{"formula": "Zr6Zn2In", "sg": "Immm", "xc": "r2SCAN meta-GGA", "energy above hull [meV/atom]": 92, "cohesive energy [eV/atom]": 4.57, "states at Fermi level [per eV per atom]": 0.86, "unenhanced Sommerfeld coefficient [mJ/(mol K²)]": 18.27, "density [g/cm³]": 6.86}
{"formula": "MgAg5Au4", "sg": "P-1", "xc": "r2SCAN meta-GGA", "energy above hull [meV/atom]": 25, "cohesive energy [eV/atom]": 3.14, "states at Fermi level [per eV per atom]": 0.26, "unenhanced Sommerfeld coefficient [mJ/(mol K²)]": 6.2, "density [g/cm³]": 12.93, "formation energy with spin-orbit coupling [eV/atom]": -0.165}